crystal & symmetry & system & method & transition level above valence band (+1/0) [eV] & transition level below conduction band (+1/0) [eV] & transition level above valence band (0/-1) [eV] & transition level below conduction band (0/-1) [eV] \\
\hline
AgGaSiSe$_4$ & I-4, tetragonal & P-on-Si substitution (PSi) & r²SCAN+rVV10 with HSE06 band edges & 1.58 & 1.06 & 1.78 & 0.86 \\
BaZn2Si2O7 & Cmcm & Ni on Zn's site & r²SCAN with HSE06 band edges & 1.50 & 3.77 & 4.63 & 0.64 \\